LDA run on BaIr2Ni in R-3m finished: cell volume (hexagonal axes, Z = 3) = 264.6 Å³